Computed values

Bi2AuPd2 in P4/mbm was studied in r2SCAN, where its hyperbolic window width equals 0.00 eV and its average interband ε₂ between 800 and 2500 nm equals 51.
Np3MnNa4Se8 in R-3m was studied in r2SCAN+rVV10, where its Se 4p-band center vs. E_F (occupied states) equals -2.69 eV.
Within r2SCAN, AuNiSb2 in P-3m1 is found to have a Sb NQCC (absolute value) of 52.9 MHz and a highest zero-field quadrupole resonance frequency of the Sb nuclei of 15.9 MHz.
Within r2SCAN with HSE06 band edges, an oxygen vacancy (V_O) in scheelite-type barium tungstate (remark: further charges may be stable) is found to have a (+2/0) transition level above the valence band of 3.45 eV, a (+2/0) transition level below the conduction band of 2.87 eV and a (0/−1) acceptor level below the conduction band of 0.53 eV.
Ti2Cr3Mn3O16 in P1 was studied in r2SCAN+U, where its m_h* at 19° from [1−10] equals 3.6 mₑ, its m_h* at 8° from [011] equals 10 mₑ and its m_h* at 21° from [11−1] equals 16 mₑ.
Within r2SCAN, Ba3Si6O9N4 in P3 is found to have a self-trapped electron level depth of 2.56 eV, a stabilization energy due to electron self-trapping of 0.82 eV and an energy gain from electron self-localization on a metal or metalloid atom of 0.82 eV.
Within r2SCAN+rVV10, In2ZnTeS3 in P2/m is found to have an electron effective mass of 0.26 mₑ.
Nitrogen replacing oxygen (N_O) in TiNaCsO3 in Cmcm (on the 8e position, fractional coordinates 0.29, 0, 0) was studied in DD-RSH-CAM, where its (+2/+1) double donor level above the valence band equals 2.57 eV, its (+2/+1) double donor level below the conduction band equals 4.62 eV, its (+1/0) donor level above the valence band equals 3.16 eV, its (+1/0) donor level below the conduction band equals 4.04 eV, its (0/−1) acceptor level above the valence band equals 3.62 eV and its (0/−1) acceptor level below the conduction band equals 3.57 eV.
Within r2SCAN, Ca3SeS2 in P-3m1 is found to have a phonon contribution to the Helmholtz free energy (T = 50 K) of 34 meV per atom, a phonon contribution to the Helmholtz free energy (T = 100 K) of 31 meV per atom, a phonon contribution to the Helmholtz free energy (T = 200 K) of 16 meV per atom, a phonon contribution to the Helmholtz free energy (T = 298 K) of -11 meV per atom, a phonon contribution to the Helmholtz free energy (T = 600 K) of -134 meV per atom and a phonon contribution to the Helmholtz free energy (T = 1000 K) of -357 meV per atom.
Within r2SCAN, LiTiO(PO4) (lithium titanyl phosphate) in Pnma (evaluated at temperature T = 300 K) is found to have a third-order anharmonic force in classically sampled thermal configurations as a percent of the harmonic force of 14, a % of heat-carrying phonon scattering from 4ph processes of 15 and a 100 × κ_C/(κ_P + κ_C) of 20.
P63/mmc MnSb(10-11) on P63/mmc MoTe2(0001) was studied in r2SCAN+rVV10 with HSE06 band edges (remark: this method failed a lab check: a barrier's change between two metals on one substrate), where its electron injection barrier equals 0.23 eV and its hole injection barrier equals 0.98 eV.
PdCa8 in Fm-3m was studied in vdW-DF-cx, where its theoretical band-gap energy equals 0.00 eV.